At the r2SCAN+rVV10 level, amorphous Al83Nb17 oxide (remark: a learned potential made the glass) shows a density of 3.626 g/cm³, a Young's modulus of 147.989 GPa, a mean coordination of the cations of 4.871, a mean bond length of 1.852 Å and a formation energy of -3.140 eV/atom.

According to r2SCAN+rVV10, PbNi7C32O32 (space group No. 1) has a density of 2.13 g/cm³, an energy above competing phases of 461 meV/atom and a cohesive energy of 5.80 eV/atom.

At the r2SCAN+rVV10 level, amorphous In16Te84 shows a density of 5.740 g/cm³, a Young's modulus of 20.366 GPa, a mean coordination of 2.760, a mean bond length of 2.866 Å and a formation energy of -0.053 eV/atom.

At the r2SCAN+U level, CrTaF6 (space group No. 225) shows a density of 3.84 g/cm³.

According to r2SCAN+rVV10, AgTiO(PO4) (space group No. 15) (no spin) has a density of 4.81 g/cm³ and a cohesive energy of 5.63 eV/atom.

According to r2SCAN, Ba2Ta5Nb10O32 (space group No. 146) has a density of 6.91 g/cm³, an energy above competing phases of 1 meV/atom and a cohesive energy of 7.02 eV/atom.

At the r2SCAN level, ZrOsGe (space group P-62m) shows a density of 11.80 g/cm³, an energy above competing phases of 21 meV/atom, a cohesive energy of 6.58 eV/atom and a states at Fermi level of 0.44 per eV per atom.

At the r2SCAN level, ordered CoSb0.75As0.25 (space group No. 25) shows a density of 8.78 g/cm³.

At the r2SCAN level, InCr2Ti3N4 (space group No. 194) shows a density of 6.35 g/cm³, an energy above competing phases of 39 meV/atom, a cohesive energy of 5.56 eV/atom and a states at Fermi level of 0.27 per eV per atom.

At the r2SCAN level, K2ScH5 (space group No. 123) shows a density of 1.363 g/cm³, a mean distance to the nearest neighbour of 2.216 Å, a lattice constant a of 6.336 Å, a lattice constant c of 3.889 Å and a mean distance from the Sc site to its 6 nearest neighbours of 1.962 Å.

At the r2SCAN level, La36W5SeO72 (space group No. 2) shows a density of 6.52 g/cm³, an energy above competing phases of 10 meV/atom and a cohesive energy of 6.84 eV/atom.

At the r2SCAN+rVV10 level, amorphous As46Te54 shows a density of 5.352 g/cm³, a mean coordination of 2.530, a mean bond length of 2.640 Å and a formation energy of 0.116 eV/atom.